[optB88-vdW] Cs1 O12 Se2 Ta3 (P-3m1): E_form = -2.34 eV per atom
[PET-OMAD-S (machine-learned potential)] Hf1 S6 Sn1 Ti1 (Cm) (remark: doubtful: it includes the strain energy of another functional's geometry): E_form = -1.09 eV per atom
[r²SCAN] Co1 Dy2 Ga8 (P4/mmm): E_form = -0.50 eV per atom
[r2SCAN+rVV10] Tl5AcS4 (C2/m): E_form = -0.92 eV per atom
[r²SCAN] Cd1 S2 Zn1 (I-42d): E_form = -0.89 eV per atom
[r2SCAN+rVV10] titanium nitrate (P2_1/c): E_form = -0.81 eV per atom
[r²SCAN] Al1 Mo1 N2 (P3m1): E_form = -0.75 eV per atom
[r²SCAN] In2 O5 Ta1 (Immm): E_form = -2.12 eV per atom